Q: What does PET-OMat-S (machine-learned potential) give for orthorhombic AlGa2AsSb2 (space group Imm2, #44)?
A: The unit-cell volume is 334.2 Å³ and the number of atoms in the cell is 12.

Q: What does PET-OMat-S (machine-learned potential) give for InAlSb2 (space group P3m1)?
A: The conventional cell volume (4 atoms) is 133.1 Å³.

Q: What does GGA-PBEsol give for tetragonal TaO2 (space group I4_1/a, #88)?
A: The cell volume is 1111 Å³ and the number of formula units Z is 32.

Q: What does DFT-LDA give for BaAuPb (space group P-6m2)?
A: The unit cell volume is 86.76 Å³, the number of atoms in the cell is 3 and the volume per atom is 28.92 Å³.

Q: What does r2SCAN+D3(BJ) give for BaZrP2O8 (space group P-3m1)?
A: The volume of the unit cell (Z = 1) is 179.4 Å³ and the volume per atom is 14.95 Å³.

Q: What does r2SCAN+rVV10 give for tetragonal Hg2TeS (space group I-42d, #122)?
A: The unit cell volume (16 atoms) is 477.6 Å³.

Q: What does r2SCAN meta-GGA give for orthorhombic Ti2MgO5 (space group Pmmn, #59)?
A: The unit cell volume is 192.9 Å³ and the number of formula units Z is 2.

Q: What does r2SCAN+rVV10 give for rhombohedral Y2MgSiO6 (space group R-3, #148)?
A: The unit cell volume (hexagonal axes) is 304.7 Å³ and the number of atoms in the cell is 30.

Task: estimate the r2SCAN meta-GGA result for VMo2C2 (space group Cmcm).
Answer: unit cell volume (Z = 4) 215.6 Å³

Q: What does r2SCAN meta-GGA give for rhombohedral SnPbSSe (space group R-3m, #166)?
A: The volume of the conventional unit cell (hexagonal axes) is 646.8 Å³, the number of formula units Z is 6 and the volume per atom is 26.95 Å³.

Task: estimate the PET-OMat-S (machine-learned potential) result for FeOF (space group Pmn21).
Answer: cell volume (Z = 2) 69.52 Å³

Q: What does r2SCAN meta-GGA give for orthorhombic HfIn2O5 (space group Cmcm, #63)?
A: The cell volume V is 457.0 Å³ and the number of atoms in the cell is 32.

Task: estimate the r2SCAN meta-GGA result for orthorhombic Pd2PrGe (space group Pnma, #62).
Answer: unit cell volume (Z = 4) 311.2 Å³

Task: estimate the r2SCAN meta-GGA result for tetragonal Cd5Cu (space group P4/mmm, #123).
Answer: unit cell volume 118.5 Å³, number of atoms in the cell 6 and volume per atom 19.75 Å³

Task: estimate the r2SCAN meta-GGA result for Cu2MgSnS4 (space group I-4).
Answer: unit cell volume 329.6 Å³ and number of formula units Z 2

Task: estimate the r2SCAN+D3(BJ) result for monoclinic AlInTeS2 (space group Cm, #8).
Answer: volume of the conventional unit cell 508.9 Å³ and number of formula units Z 4

Task: estimate the GGA-PBEsol result for orthorhombic Pt2FeCr (space group Pmm2, #25) (remark: not the ground state; doubtful).
Answer: cell volume V 52.73 Å³, number of formula units Z 1 and volume per atom 13.18 Å³

Q: What does r2SCAN+D3 give for K2Si4O9 wadeite?
A: The volume of the unit cell is 356.7 Å³ and the number of formula units Z is 2.

Q: What does GGA-PBEsol give for rock-salt SrS (space group Fm-3m)?
A: The volume of the conventional unit cell is 212.6 Å³ and the number of formula units Z is 4.

Q: What does GGA-PBE give for Cs10Cu2Te2Se5 (space group Cm)?
A: The conventional cell volume (38 atoms) is 1968 Å³.

Task: estimate the r2SCAN+rVV10 result for CsCuTe4 (space group P212121).
Answer: unit cell volume (24 atoms) 841.4 Å³ and volume per atom 35.06 Å³

Task: estimate the r2SCAN meta-GGA result for GdCu2ScO2Se2 (space group P4mm).
Answer: unit cell volume 126.1 Å³, number of atoms in the cell 8 and volume per atom 15.76 Å³

Task: estimate the r2SCAN meta-GGA result for orthorhombic Al10Ni3CoTi2 (space group Amm2, #38).
Answer: conventional cell volume 435.2 Å³, number of formula units Z 2 and volume per atom 13.60 Å³

Q: What does r2SCAN+D3 give for rhombohedral YbNaS2 (space group R-3m, #166)?
A: The unit cell volume (hexagonal axes) is 257.5 Å³ and the number of formula units Z is 3.

Q: What does SG4 give for monoclinic Al7Co (space group P2/m, #10)?
A: The unit cell volume (8 atoms) is 118.5 Å³.

Task: estimate the r2SCAN meta-GGA result for ZnBe7O8 (space group P-4m2).
Answer: volume of the unit cell (Z = 1) 117.8 Å³

Task: estimate the r2SCAN meta-GGA result for ZrFe6Ge4 (space group R-3m).
Answer: unit cell volume (hexagonal axes, Z = 3) 450.8 Å³

Task: estimate the LAK result for trigonal PbGe3 (space group P3m1, #156).
Answer: conventional cell volume 233.8 Å³ and number of formula units Z 2

Task: estimate the r2SCAN meta-GGA result for La2Cm4O9 (space group P31m).
Answer: unit cell volume 232.1 Å³ and number of atoms in the cell 15

Q: What does r2SCAN+rVV10 give for zavaritskite (BiOF)?
A: The unit cell volume is 85.74 Å³ and the number of atoms in the cell is 6.

Q: What does SevenNet-l3i5 (machine-learned potential) give for alpha-PbF2 (space group Pnma, #62)?
A: The cell volume V is 202.3 Å³, the number of atoms in the cell is 12 and the volume per atom is 16.86 Å³.

Task: estimate the r2SCAN meta-GGA result for cubic AlIrRuTi (space group F-43m, #216).
Answer: cell volume V 222.6 Å³ and number of formula units Z 4